DFT results

Within r2SCAN, Au3RbCs2 in P4/mmm is found to have a formation energy per atom of -0.34 eV/atom. Within r2SCAN+rVV10, Np2CrRb3S6 in C2/m is found to have a formation energy per atom of -1.64 eV/atom.